C10H8CdCl2I2N2 in P21/c, No. 14
functional: HSE06
computed least direct gap: 3.77 eV
computed band gap with spin-orbit coupling: 3.46 eV
computed least direct gap with spin-orbit coupling: 3.67 eV

ordered Hf0.5Zr0.5O2 in Pc, No. 7, tantalum dopant on a hafnium site adjacent to a hafnium monovacancy, ordered alloy structure
functional: PBE0
remark: the host may rearrange around Ta_Hf–v_Hf(0)
transition level above valence band (0/-1): 2.13 eV

BiNb3O9 in P21/m, No. 11
functional: r2SCAN shifted to the HSE06 gap
onset of direct absorption at 1 per μm: 3.60 eV
computed onset above band gap: 0.17 eV
onset of direct absorption at 10 per μm: 4.05 eV
direct absorption at 589 nm: 0.00 per μm
efficiency of an ideal solar cell 0.5 μm thick by direct absorption: 0.9 %

SrSe3 in Aea2, No. 41
functional: r2SCAN+rVV10
net magnetic moment: 0.00 μB per atom

ScHfMnCo3 in R3m, (0001) surface
functional: r2SCAN+rVV10
surface energy: 2.51 J/m²

Ta4Nb3Cr in P4/mmm
functional: r²SCAN
field gradient Vzz (Cr): -1.45 ×10²¹ V/m²
field gradient's asymmetry (Cr): 0.00
quadrupole coupling size (Cr): 5.27 MHz
highest NQR line (Cr): 2.63 MHz

Mn3Fe4Co8Ge in Pm-3m, No. 221
functional: r²SCAN
volume: 11.5 Å³ per atom

BaAg2AlSe4 in I-42m, No. 121
functional: MS0
density of states within about 0.2 eV of the Fermi level: 0.353 states/eV per atom